Calculated properties

[HSE06 + SOC] YAgSeS [P2₁, No. 4], hole-type charge carriers: Seebeck coefficient at 900 K (doping 1e+18 per cm³) = 570 μV/K, Seebeck coefficient at 900 K (doping 1e+19 per cm³) = 373 μV/K, Seebeck coefficient at 900 K (doping 1e+20 per cm³) = 192 μV/K, Seebeck coefficient at 900 K (doping 1e+21 per cm³) = 102 μV/K
[r2SCAN + SOC] NaCu3Te2 [R-3m], holes (remark: The undoped crystal's own electrons and holes change the coefficient by 10 μV/K or more up to 10¹⁸ per cm³ at 600 K and up to 10¹⁹ at 900 K, and the second set's often at heavier doping and lower temperature too. Those values, of which some even have their sign reversed, hang on the gap, and on giving electrons and holes the same relaxation time. r2SCAN usually makes a gap too narrow. HSE06 gives these bands a gap of 0.79 eV): Seebeck coefficient at 900 K (doping 1e+18 per cm³) = -152 μV/K, Seebeck coefficient at 900 K (doping 1e+19 per cm³) = 269 μV/K, Seebeck coefficient at 900 K (doping 1e+20 per cm³) = 262 μV/K, Seebeck coefficient at 900 K (doping 1e+21 per cm³) = 161 μV/K
[DFT-HSE06] TmMgSn [I4/mmm], electrons: Seebeck coefficient at 900 K (doping 1e+18 per cm³) = -1 μV/K, Seebeck coefficient at 900 K (doping 1e+19 per cm³) = -1 μV/K, Seebeck coefficient at 900 K (doping 1e+20 per cm³) = -1 μV/K, Seebeck coefficient at 900 K (doping 1e+21 per cm³) = -2 μV/K
[HSE06 + SOC] CaPdTe [P6₃/mmc, No. 194], conduction electrons: Seebeck coefficient at 900 K (doping 1e+18 per cm³) = 33 μV/K, Seebeck coefficient at 900 K (doping 1e+19 per cm³) = -152 μV/K, Seebeck coefficient at 900 K (doping 1e+20 per cm³) = -233 μV/K, Seebeck coefficient at 900 K (doping 1e+21 per cm³) = -189 μV/K
[r2SCAN + SOC] ZrSeS [P3m1, No. 156], conduction electrons (remark: The undoped crystal's own electrons and holes change the coefficient by 10 μV/K or more up to 10¹⁹ per cm³ at 900 K, and the second set's often at heavier doping and lower temperature too. Those values hang on the gap, and on giving electrons and holes the same relaxation time. r2SCAN usually makes a gap too narrow. HSE06 gives these bands a gap of 1.19 eV): Seebeck coefficient at 900 K (doping 1e+18 per cm³) = -202 μV/K, Seebeck coefficient at 900 K (doping 1e+19 per cm³) = -525 μV/K, Seebeck coefficient at 900 K (doping 1e+20 per cm³) = -361 μV/K, Seebeck coefficient at 900 K (doping 1e+21 per cm³) = -177 μV/K
[HSE06 + SOC] Zr2SeS3 [Pmn21], holes: Seebeck coefficient at 900 K (doping 1e+18 per cm³) = 680 μV/K, Seebeck coefficient at 900 K (doping 1e+19 per cm³) = 484 μV/K, Seebeck coefficient at 900 K (doping 1e+20 per cm³) = 291 μV/K, Seebeck coefficient at 900 K (doping 1e+21 per cm³) = 120 μV/K
[r2SCAN + SOC] Ba₂Mg₃F₁₀ [C2/m, No. 12], conduction electrons: Seebeck coefficient at 900 K (doping 1e+18 per cm³) = -552 μV/K, Seebeck coefficient at 900 K (doping 1e+19 per cm³) = -355 μV/K, Seebeck coefficient at 900 K (doping 1e+20 per cm³) = -170 μV/K
[HSE06 + SOC] TiSnGeO₆ [P3̄1c, No. 163], conduction electrons: Seebeck coefficient at 900 K (doping 1e+18 per cm³) = -687 μV/K, Seebeck coefficient at 900 K (doping 1e+19 per cm³) = -489 μV/K, Seebeck coefficient at 900 K (doping 1e+20 per cm³) = -294 μV/K, Seebeck coefficient at 900 K (doping 1e+21 per cm³) = -123 μV/K
[r2SCAN + SOC] Sn₃F₈ [P2₁/c, No. 14], conduction electrons: Seebeck coefficient at 900 K (doping 1e+18 per cm³) = -711 μV/K, Seebeck coefficient at 900 K (doping 1e+19 per cm³) = -513 μV/K, Seebeck coefficient at 900 K (doping 1e+20 per cm³) = -317 μV/K, Seebeck coefficient at 900 K (doping 1e+21 per cm³) = -130 μV/K
[HSE06 + SOC] Ca₁₂Al₁₄O₃₃ [I4̄, No. 82], hole-type charge carriers (remark: The holes are so heavy that they may hop rather than move in bands, which the calculation assumes): Seebeck coefficient at 900 K (doping 1e+18 per cm³) = 729 μV/K, Seebeck coefficient at 900 K (doping 1e+19 per cm³) = 530 μV/K, Seebeck coefficient at 900 K (doping 1e+20 per cm³) = 330 μV/K
[r2SCAN + SOC] Sr2Sb2O2Se3 [C2/m], electrons (remark: The undoped crystal's own electrons and holes change the coefficient by 10 μV/K or more up to 10¹⁸ per cm³ at 900 K, and the second set's often at heavier doping and lower temperature too. Those values hang on the gap, and on giving electrons and holes the same relaxation time. r2SCAN usually makes a gap too narrow. HSE06 gives these bands a gap of 1.12 eV): Seebeck coefficient at 900 K (doping 1e+18 per cm³) = -518 μV/K, Seebeck coefficient at 900 K (doping 1e+19 per cm³) = -462 μV/K, Seebeck coefficient at 900 K (doping 1e+20 per cm³) = -272 μV/K, Seebeck coefficient at 900 K (doping 1e+21 per cm³) = -112 μV/K
[r2SCAN + SOC] Ag₂In₂TeSe₃ [C2, No. 5], hole-type charge carriers (remark: The undoped crystal's own electrons and holes change the coefficient by 10 μV/K or more up to 10¹⁸ per cm³ at 600 K and up to 10¹⁹ at 900 K, and the second set's often at heavier doping and lower temperature too. Those values, of which some even have their sign reversed, hang on the gap, and on giving electrons and holes the same relaxation time. r2SCAN usually makes a gap too narrow. HSE06 gives these bands a gap of 0.85 eV): Seebeck coefficient at 900 K (doping 1e+18 per cm³) = -147 μV/K, Seebeck coefficient at 900 K (doping 1e+19 per cm³) = 274 μV/K, Seebeck coefficient at 900 K (doping 1e+20 per cm³) = 281 μV/K, Seebeck coefficient at 900 K (doping 1e+21 per cm³) = 130 μV/K
[r2SCAN + SOC] Li2Ti3O7 [P21/m], holes (remark: The holes are so heavy that they may hop rather than move in bands, which the calculation assumes): Seebeck coefficient at 900 K (doping 1e+18 per cm³) = 868 μV/K, Seebeck coefficient at 900 K (doping 1e+19 per cm³) = 670 μV/K, Seebeck coefficient at 900 K (doping 1e+20 per cm³) = 472 μV/K, Seebeck coefficient at 900 K (doping 1e+21 per cm³) = 274 μV/K
[r2SCAN + SOC] Li₆WN₄ [P4₂/nmc, No. 137], conduction electrons: Seebeck coefficient at 900 K (doping 1e+18 per cm³) = -792 μV/K, Seebeck coefficient at 900 K (doping 1e+19 per cm³) = -594 μV/K, Seebeck coefficient at 900 K (doping 1e+20 per cm³) = -396 μV/K, Seebeck coefficient at 900 K (doping 1e+21 per cm³) = -205 μV/K
[r2SCAN + SOC] SrV₂O₂F₈ [C2/m, No. 12], conduction electrons (remark: The electrons are so heavy that they may hop rather than move in bands, which the calculation assumes): Seebeck coefficient at 900 K (doping 1e+18 per cm³) = -849 μV/K, Seebeck coefficient at 900 K (doping 1e+19 per cm³) = -651 μV/K, Seebeck coefficient at 900 K (doping 1e+20 per cm³) = -452 μV/K, Seebeck coefficient at 900 K (doping 1e+21 per cm³) = -251 μV/K
[r2SCAN + SOC] Bi₂Se₂S [R3̄m, No. 166], conduction electrons (remark: The undoped crystal's own electrons and holes change the coefficient by 10 μV/K or more up to 10¹⁸ per cm³ at 300 K, up to 10¹⁹ at 600 K and up to 10¹⁹ at 900 K, and the second set's often at heavier doping and lower temperature too. Those values hang on the gap, and on giving electrons and holes the same relaxation time. r2SCAN usually makes a gap too narrow. HSE06 gives these bands a gap of 0.13 eV): Seebeck coefficient at 900 K (doping 1e+19 per cm³) = -94 μV/K, Seebeck coefficient at 900 K (doping 1e+20 per cm³) = -118 μV/K